Computed values

r²SCAN+SOC gives mobile electrons in CoAs2 (space group P2_1/c) (remark: The undoped crystal's own electrons and holes change the coefficient by 10 μV/K or more up to 10¹⁸ per cm³ at 300 K, up to 10²⁰ at 600 K and up to 10²⁰ at 900 K, and the second set's often at heavier doping and lower temperature too. Those values hang on the gap, and on giving electrons and holes the same relaxation time. r2SCAN usually makes a gap too narrow. HSE06 gives these bands a gap of 0.28 eV) a Seebeck coefficient at 600 K and a carrier concentration of 1e+18 cm⁻³ of -11 μV/K, a Seebeck coefficient at 600 K and a carrier concentration of 1e+19 cm⁻³ of -103 μV/K, a Seebeck coefficient at 600 K and a carrier concentration of 1e+20 cm⁻³ of -324 μV/K and a Seebeck coefficient at 600 K and a carrier concentration of 1e+21 cm⁻³ of -171 μV/K. r²SCAN+rVV10 gives Cs2CuVTe4 (space group C2/c) (ISPIN = 1) a bulk modulus B_0 of 15 GPa. DFT-PBEsol gives CsPbSbBr6 (space group P312) (remark: without LO-TO splitting) an ω_max(Γ) of 163 cm^-1. DFT-r2SCAN gives a (0 1 1) slab of Zn2SiO4-IV (SiO termination above O) a height of occupied surface states above the valence-band maximum (VBM) of 0.73 eV and an isotropic surface stress f (tensile positive) of 0.7 N/m.